DFT results

Within r2SCAN+SOC, the V_Cu (q = 0) defect (site 2 of 11) in Cu₁₁Sb₃ (space group Pm, #6) (28-atom host supercell) is found to have a density of electronic states g(E) within roughly 0.4 eV on either side of the Fermi level of 0.260 states/eV per atom. C₅Ge₁₁ (space group P3m1, #156) was studied in SOGGA, where its density of electronic states g(E) within roughly 0.4 eV on either side of the Fermi level equals 0.174 states/eV per atom. Within EV93, InMnPd₆ (space group I4mm, #107) is found to have a density of electronic states g(E) within roughly 0.4 eV on either side of the Fermi level of 0.731 states/eV per atom, a degree of spin polarisation around E_F of 3.00 % and a largest atomic spin magnetic moment of 3.963 Bohr magnetons. The Sn_Al (q = 0) defect (site 1 of 2) in Al₃Hf₁₂Sn (space group P4/mmm, #123) (32-atom host supercell) was studied in DFT (PBEsol), where its density of electronic states g(E) within roughly 0.4 eV on either side of the Fermi level equals 0.879 states/eV per atom.